First-principles data

Crystal & Space group & System & Method & Remark & Result & measured \\
\hline
Sr3VMnO7 & I4/mmm & random alloy & r²SCAN+U & - & volume 13 Å³/atom & - \\
Sc3RhGa5 & Amm2, no. 38 & - & r²SCAN & - & Fermi-level density of states 0.35 per eV per atom & - \\
KPu2Cl6 & P-31m & - & r²SCAN+U & - & Bader volume averaged over K sites 22.8 Å3; Bader volume averaged over Pu sites 22.4 Å3; Bader volume averaged over Cl sites 37.4 Å3 & - \\
Al2CS(001) surface & I-42d, no. 122 & terminated by a half layer of Al, with CS beneath, from the bulk band edges & r²SCAN & - & surface electron affinity 3.4 eV & - \\
TiGeMoO6 & Cmmm & - & r²SCAN+U & - & magnetization M 0.0 μB per atom & - \\
Ba2AgAuO4 & P4/mmm, no. 123 & - & GGA-PBEsol & - & density of states within about 0.4 eV of the Fermi energy 0.617 states/eV per atom & - \\
MgPb3Se4 & P-43m & - & mBEEF & - & ΔHf -0.6 eV atom⁻¹ & - \\
Sm2Ga2Te & R-3m, no. 166 & - & HSE & - & theoretical density 7.42 g/cm3; decomposition energy ΔEd (compound minus competing phases) -64 meV/atom & - \\
BaTe4O9 & C2/c, no. 15 & - & r²SCAN & - & rigidity modulus 18.5 GPa; elastic modulus 47.0 GPa; Poisson's ratio 0.27; theoretical density 5.48 g/cm3; hydrostatic bulk modulus 32.1 GPa; universal elastic anisotropy index 2.0 & - \\
monoclinic Ba2BiSbO6 & - & free carriers (electrons) & HSE06 + SOC & - & absolute Seebeck coefficient S(T = 600 K) at doping level N = 1e+18 cm⁻³ -566 uV/K; absolute Seebeck coefficient S(T = 600 K) at doping level N = 1e+19 cm⁻³ -370 uV/K; absolute Seebeck coefficient S(T = 600 K) at doping level N = 1e+20 cm⁻³ -196 uV/K; absolute Seebeck coefficient S(T = 600 K) at doping level N = 1e+21 cm⁻³ -75 uV/K & - \\
SmCrGe3 & P6_3/mmc, no. 194 & - & r²SCAN & - & largest sphere-integrated spin magnetic moment (4f moments omitted) 2.65 μ_B; E(best non-AM order) − E(best AM order) -80 meV per magnetic atom & - \\
Zr2Ru5AlB2 & P4/mbm & - & r²SCAN & - & reflectivity at 450 nm 49 %; reflectivity at 550 nm 46 %; reflectivity at 633 nm 46 %; reflectivity at 650 nm 45 % & - \\
glassy HfTaSiOx (Hf:Ta:Si = 70:16:14) & - & - & r²SCAN+rVV10 & a learned potential made the glass & density (d) 8.245 g/cm3; Young's modulus E 140.036 GPa; average coordination number of the cations 6.088; average bond length 2.050 Å; formation energy -3.493 eV atom⁻¹ & - \\
Mg2HgTe3 & Cc, no. 9 & at 300 K & r²SCAN+rVV10 & - & single-grain lattice thermal conductivity κl (a axis, 100 nm grain) 0.70 W/mK; b-axis κph within one 100 nm crystallite 0.58 W/mK; κL ∥ c (within one 100 nm grain) 0.80 W/mK & - \\
Ag5In2Sn & I4/mmm, no. 139 & - & r²SCAN & - & resistivity–mean free path product along the worst axis 13.3 ×10⁻¹⁶ Ω m² & - \\
YBiO2Se & P2_1/m, no. 11 & - & r²SCAN & - & K0 88 GPa & - \\
1T-TiS2 & P-3m1, no. 164 & - & r²SCAN+rVV10 & - & energy above the ground-state hull 0.0 meV/atom; atomisation energy per atom 5.20 eV atom⁻¹; theoretical density 3.22 g/cm3 & cohesive energy = 4.94 eV per atom (heats of formation), density = 3.27 g/cm³ (C6) \\
C16H11BrI2Te & P-1, no. 2 & - & r²SCAN+rVV10 & - & volume 14 Å³/atom & - \\
PbCd3Se2Te2 & Amm2, no. 38 & - & AK13 & - & hole effective mass (harmonic mean over directions) 0.923 m_0 & - \\
Li2AuAs & P6_3/mmc, no. 194 & - & PET-OMat-S (machine-learned potential) & - & softest optical mode frequency at q = 0 (negative if unstable) -44.24 cm^-1 & - \\
Mn3B4 & Immm, no. 71 & -0.8% biaxial strain in the (100) plane & r²SCAN-L & - & magnetization M 0.8 μB per atom & - \\
Mg5Ag2Ga5 & C2/m, no. 12 & - & r²SCAN & - & bare conduction-electron plasma energy Ep 6.28 eV; minimum unscreened plasma energy over polarizations 5.69 eV; lowest volume plasmon energy Ep 12.33 eV; −Re(ε)/Im(ε) at a wavelength of 633 nm 0.54; total solar absorptance of an opaque surface 24 %; luminous transmittance of a 10 nm thick film 15 % & - \\
Sr2P2Se6(10-2) surface & P2_1/c, no. 14 & - & r²SCAN+rVV10 & - & surface formation energy 0.4 J/m^2 & - \\
pyrochlore Lu2V2O7 & - & at 12 GPa & GGA-PBEsol & without LO-TO splitting & top zone-centre optical mode 710 cm^-1 & - \\
Ga7AlSb8 & F-43m, no. 216 & gallium vacancy (V_Ga), site 4a at 0 0 0 & r²SCAN+rVV10 with HSE06 band edges & - & (0/−1) defect level above the top of the valence band 0.02 eV; (0/−1) defect level below the bottom of the conduction band 0.91 eV; (−1/−3) defect level above the top of the valence band 0.55 eV; (−1/−3) defect level below the bottom of the conduction band 0.38 eV & - \\
Ba3Pd2Au3 & Cmcm, no. 63 & - & r²SCAN & - & interband ε2 at 0.5 eV 46; interband ε2 at 0.75 eV 29; interband ε2 at 1 eV 18; interband ε2 at 1.25 eV 14; interband ε2 at 1.5 eV 13; interband ε2 at 2 eV 9.7 & - \\
CoB & Pnma, no. 62 & neutral cobalt vacancy (V_Co), Co-rich & r²SCAN & - & E_f 1.5 eV & - \\
PbSiC2 & Pmm2, no. 25 & on the lattice of SnSiC2 & optB88-vdW & - & density of states within about 0.2 eV of the Fermi energy 0.298 states/eV per atom & - \\
CoAg2Cu2 & I4/mmm, no. 139 & -1% biaxial strain in the (001) plane & PBEsol+DMFT & - & theoretical Eg 0.0 eV & - \\
EuAl3(BO3)4 & C2, no. 5 & - & r²SCAN and HSE06 & signs depend on the cell's orientation & e14 coefficient 1.18 C/m2; e16 coefficient -0.17 C/m2; e21 coefficient -1.05 C/m2; e22 coefficient 1.50 C/m2; e23 coefficient -0.50 C/m2; e25 coefficient 0.67 C/m2 & - \\
TiCoNi2 & P4/mmm, no. 123 & - & r²SCAN & - & Fermi-level density of states 0.43 per eV per atom & - \\
Rb5SiAs3 & Pnma, no. 62 & - & r²SCAN+rVV10 shifted to the HSE06 gap & - & static index of refraction (electronic only) 2.45; ε∞ 6.03; real part of the complex refractive index at 589 nm 2.97; long-wavelength refractive-index anisotropy 0.481; refractive-index anisotropy at 589 nm 1.121; absorption threshold for vertical transitions at α = 1 μm⁻¹ 1.54 eV & - \\